NiIr2O5 (C2/c)
functional: r2SCAN+U
remark: the magnetic order is undecided
net magnetic moment μ: 0.24 μB per atom

tetragonal ordered Mg0.75Cd0.25Se0.125S0.875 (P-4m2, #115)
functional: r2SCAN
E_form: -1.42 eV/atom

tetragonal Y5Bi4Sb (I4/m, #87)
functional: r2SCAN+rVV10
elastic constant C16: 18.9 GPa

TiNiB3 (Cmcm)
functional: r2SCAN
ε″ (interband, 3 eV): 16
ε″ (interband, 5 eV): 8.9

Ge_Si at the GaP/Si(001) heterointerface, 1.69·10¹⁴ at./cm²
functional: r2SCAN
energy change on moving the impurity from the main interface site to a substitutional site in the silicon interior: 0.04 eV
energy change on moving the dopant from the main interface site to the Si lattice site in the seventh atomic layer on the Si side: 0.04 eV
E(Si site, 3rd atomic layer of Si) − E(main interface site): 0.04 eV
energy difference ΔE (substitutional site in the 2nd Si atomic plane minus main interfacial site): 0.00 eV
energy of the substitutional solute in the first atomic layer on the Si side, relative to the primary interface site: 0.19 eV

rhombohedral Ir2PdSn4 (R-3m, #166)
functional: r2SCAN
Vzz(Pd): -11.6 ×10²¹ V/m²
EFG asymmetry parameter η at the Pd site: 0.00
magnitude of the Pd quadrupole coupling constant: 186 MHz
highest Pd NQR frequency: 55.7 MHz

rhombohedral Sr3Fe2O8 (R-3m, #166)
functional: r2SCAN+U
energy above the convex hull: 156 meV atom⁻¹
density: 4.71 g cm⁻³

hexagonal Sm3CuSiS7 (P63, #173)
functional: r2SCAN
remark: signs depend on the cell's orientation
electronic EO coefficient r33^el: -0.30 pm/V
electronic EO coefficient r13^el: -0.04 pm/V
electronic EO coefficient r51^el: -0.04 pm/V
electronic EO coefficient r41^el: 0.00 pm/V

orthorhombic Ta5NiRu6 (Immm, #71)
functional: r2SCAN
remark: metallic, and in good metals electrons carry most of the heat
ratio of bulk to shear moduli (K/G): 3.32
longitudinal sound velocity: 5.04 km/s
transverse sound velocity: 2.34 km/s
Debye-averaged speed of sound: 2.63 km/s
Debye temperature: 316 K
minimum phonon thermal conductivity: 0.88 W/m·K

tetragonal TlAg2GaS4 (I-4, #82)
functional: r2SCAN+SOC
r2SCAN-calculated gap including spin-orbit effects: 0.51 eV

triclinic C12H20Cl2ORuS (P-1, #2)
functional: r2SCAN+rVV10
magnitude of the O quadrupole coupling constant: 9.54 MHz
highest O NQR frequency: 2.86 MHz
Vzz(S): -10.9 ×10²¹ V/m²
EFG asymmetry parameter η at the S site: 0.45
magnitude of the S quadrupole coupling constant: 18.2 MHz
highest S NQR frequency: 9.42 MHz

monoclinic LaAg3Ga3 (P21/m, #11)
functional: r2SCAN
absorption cross section per particle volume (C_abs/V) for a small sphere immersed in water, 400 to 700 nm: 16 μm²/μm³
absorption cross section per particle volume (C_abs/V) for a small sphere immersed in water, 700 to 1350 nm: 4.9 μm²/μm³